optB88-vdW gives Hf2S (space group P-3m1) a mean density of states in a window of roughly ±0.4 eV centred on EF of 0.317 states/eV per atom.

r²SCAN-L gives PdNiPt8La2 (space group P-6m2, no. 187) a mean density of states in a window of roughly ±0.4 eV centred on EF of 0.750 states/eV per atom and an enthalpy of mixing ΔH_mix from the P6/mmm end members LaPt4Ni and LaPt4Pd of 17.06 meV/atom.

r²SCAN gives Ge3C4 (space group R3m, no. 160) a mean density of states in a window of roughly ±0.4 eV centred on EF of 0.110 states/eV per atom.

LDA (VWN) gives Zn3Pt12Cr (space group P4/mmm, no. 123) (ε_biax = -1.5% in the (001) plane) a mean density of states in a window of roughly ±0.4 eV centred on EF of 0.834 states/eV per atom, a spin polarization near EF of 17.15 % and a largest local magnetic moment (spin contribution) of 2.152 μ_B.

HSE06 gives Al2InP3 (space group P6322) a mean density of states in a window of roughly ±0.4 eV centred on EF of 0.242 states/eV per atom, a Γ-point frequency of the computational cell's topmost phonon branch of 361.0 1/cm and an enthalpy of mixing ΔH_mix from the P63/mmc end members AlP and InP of 86.98 meV/atom.

r²SCAN+SOC gives GaPtHf (space group P-6m2, no. 187) a mean density of states in a window of roughly ±0.4 eV centred on EF of 0.608 states/eV per atom.

r²SCAN gives tetraberyllium boride (Be4B) (space group P4/nmm, no. 129) a mean density of states in a window of roughly ±0.4 eV centred on EF of 0.079 states/eV per atom.

vdW-DF2 gives NiZr2Si3 (space group Fmmm, no. 69) a mean density of states in a window of roughly ±0.4 eV centred on EF of 0.318 states/eV per atom.

rev-vdW-DF2 predicts that Sn4S3Se3Te2 (space group Pm) has a mean density of states in a window of roughly ±0.4 eV centred on EF of 0.286 states/eV per atom.

r²SCAN+D3(BJ) gives V2Hf2SSe7 (space group P3m1, no. 156) a mean density of states in a window of roughly ±0.4 eV centred on EF of 0.233 states/eV per atom, a spin polarization near EF of 43.36 % and a largest local magnetic moment (spin contribution) of 1.282 μ_B.

HLE17 predicts that CaRhSiN (space group P4/nmm) has a mean density of states in a window of roughly ±0.4 eV centred on EF of 0.168 states/eV per atom.

BLYP gives MoSi5C6 (space group P3m1, no. 156) a mean density of states in a window of roughly ±0.4 eV centred on EF of 0.186 states/eV per atom.

HSE06 gives molybdenum-site cerium in IrMo3 (space group Pm-3n, no. 223) (substitution level 1/24) a mean density of states in a window of roughly ±0.4 eV centred on EF of 0.832 states/eV per atom.

HSE06 gives Au2PtBa6P (space group R3, no. 146) a mean density of states in a window of roughly ±0.4 eV centred on EF of 0.644 states/eV per atom.

HSE06 predicts that the neutral yttrium vacancy (next to 3 Se and 3 Te) in Y8SbTe4Se3 (space group R-3m, no. 166) (simulation box of 32 atoms) has a mean density of states in a window of roughly ±0.4 eV centred on EF of 0.375 states/eV per atom.

HSE06 gives Ba3SbO6 (space group R-3, no. 148) a mean density of states in a window of roughly ±0.4 eV centred on EF of 0.566 states/eV per atom.

r²SCAN predicts that sulfur-site chlorine (next to 3 Sn) in a sheet of Sn2TaS4Se2 (substitution level 1/12) has a mean density of states in a window of roughly ±0.4 eV centred on EF of 0.301 states/eV per atom.

r²SCAN predicts that AgLa4Mg3 (space group P4/mmm, no. 123) has a mean density of states in a window of roughly ±0.4 eV centred on EF of 0.987 states/eV per atom.

HSE06 predicts that the neutral arsenic vacancy (site 1 of 2) in YLa5As6 (space group C2/m, no. 12) (simulation box of 36 atoms) has a mean density of states in a window of roughly ±0.4 eV centred on EF of 0.215 states/eV per atom.

TM gives Zr2Ti4NbN7 (space group R-3m) a mean density of states in a window of roughly ±0.4 eV centred on EF of 0.402 states/eV per atom.

optB86b-vdW predicts that the neutral molybdenum vacancy (site 3 of 3) in AlMo3W2N6 (space group P3m1, no. 156) (simulation box of 48 atoms) has a mean density of states in a window of roughly ±0.4 eV centred on EF of 0.557 states/eV per atom.

HSE06 predicts that AgCuLa4Mg6 (space group Fmm2, no. 42) has a mean density of states in a window of roughly ±0.4 eV centred on EF of 0.678 states/eV per atom, a Hill-averaged shear modulus GH of 18.94 GPa, an isotropic Young's modulus in the Voigt–Reuss–Hill (VRH) scheme of 48.42 GPa, a Γ-point frequency of the computational cell's topmost phonon branch of 254.4 1/cm, an enthalpy of mixing ΔH_mix from the Pmm2 end members Mg3La2Ag and Mg3La2Cu of 1.521 meV/atom and a νH of 0.278.

r²SCAN predicts that Nb3Mo13 (space group Pm-3m) (remark: doubtful) has a mean density of states in a window of roughly ±0.4 eV centred on EF of 0.456 states/eV per atom.

LDA gives a neutral B interstitial in ScZrCu10 (space group Pmmm) (24-atom cell) a mean density of states in a window of roughly ±0.4 eV centred on EF of 0.547 states/eV per atom.